Computed values

compound & space group & functional & calculated bandgap energy [eV] \\
\hline
Nb$_2$Pt$_3$ & No. 71 & LAK & 0.00 \\
KTl$_2$VCl$_5$ & No. 71 & HSE06 & 3.40 \\
AgAl$_3$ & No. 13 & LDA & 0.00 \\
Hf$_2$ZrS$_6$ & No. 12 & HSE06 & 1.69 \\
AlRh$_2$Si & No. 123 & HSE06 & 0.00 \\
Sn$_4$SSe$_2$Te & No. 119 & TPSS & 0.00 \\
Cu2Au4O3 & R-3m & r2SCAN & 0.00 \\
ScPtCuGa & No. 216 & HSE06 & 0.00 \\